Computed values

r2SCAN meta-GGA predicts that Ta$_{2}$EuRbO$_{7}$ [P4/mmm, No. 123] has a net magnetic moment of 6.00 μB/formula unit. r2SCAN meta-GGA gives CsSrBr3 [Pnma] a net magnetic moment of 0.00 μB/formula unit. GGA-PBEsol predicts that V$_{4}$MgC$_{4}$ [I4/m, No. 87] has a net magnetic moment of 0.00 μB/formula unit. r2SCAN+rVV10 gives Ga$_{2}$BaSe$_{4}$ [P4/nbm, No. 125] a net magnetic moment of 0.00 μB/formula unit. r2SCAN meta-GGA gives Pt$_{3}$VTe$_{8}$ [P2/m, No. 10] (remark: another spin order may be lower) a net magnetic moment of 2.17 μB/formula unit. r2SCAN meta-GGA predicts that Ni3VTe4 [P-43m] has a net magnetic moment of 2.44 μB/formula unit. HSE06 hybrid DFT gives Ga$_{3}$Ni$_{2}$Mn [P4/mmm, No. 123] a net magnetic moment of 3.39 μB/formula unit. r2SCAN meta-GGA gives Hf2NbHgB4 [R-3m] a net magnetic moment of 0.00 μB/formula unit. r2SCANh gives Cu$_{6}$Y$_{18}$GeSi$_{5}$S$_{42}$ [R3, No. 146] a net magnetic moment of 0.00 μB/formula unit. TM predicts that Ba2CuOsO6 [I4/m] has a net magnetic moment of 2.02 μB/formula unit. r2SCAN meta-GGA predicts that Sc$_{6}$As$_{5}$Te [C2/m, No. 12] has a net magnetic moment of 0.00 μB/formula unit. HSE06 hybrid DFT gives MgBe2O3 [Pnma] a net magnetic moment of 0.00 μB/formula unit. r2SCAN meta-GGA gives CoNbB [P$\bar{6}$2m, No. 189] a net magnetic moment of 0.00 μB/formula unit. r2SCAN meta-GGA gives CsPrCdTe3 [Cmcm] (remark: 4f moments left out) a net magnetic moment of 0.00 μB/formula unit. r2SCAN meta-GGA predicts that Ag$_{2}$Au$_{3}$Ni$_{3}$ [Fmm2, No. 42] (remark: doubtful; another spin order may be lower) has a net magnetic moment of 1.63 μB/formula unit. GGA-PBE gives DyAgS$_{2}$ [R$\bar{3}$m, No. 166] (remark: other calculations of this phase find no net moment) a net magnetic moment of 5.00 μB/formula unit. r2SCAN+U predicts that Fe$_{2}$Bi$_{2}$Sr$_{3}$O$_{9}$ [Aem2, No. 39] has a net magnetic moment of 0.00 μB/formula unit. r2SCAN meta-GGA predicts that half-Heusler BiNiY [F$\bar{4}$3m, No. 216] has a net magnetic moment of 0.00 μB/formula unit. r2SCAN meta-GGA gives NbRhIr [Pnma] a net magnetic moment of 0.00 μB/formula unit. r2SCAN+rVV10 gives Li2MgSnTe4 [P2/m] a net magnetic moment of 0.00 μB/formula unit. r2SCAN meta-GGA predicts that Ni$_{12}$Mn$_{3}$Mo [P4/mmm, No. 123] (remark: the magnetic order is undecided) has a net magnetic moment of 0.00 μB/formula unit. r2SCAN meta-GGA gives NdNiIn [P-62m] (remark: 4f moments left out) a net magnetic moment of 0.00 μB/formula unit. r2SCAN meta-GGA gives PtTbGe [Pnma, No. 62] (remark: 4f moments left out) a net magnetic moment of 0.00 μB/formula unit. r2SCAN meta-GGA predicts that SnIrMg$_{2}$ [P6$_{3}$/mmc, No. 194] has a net magnetic moment of 0.00 μB/formula unit.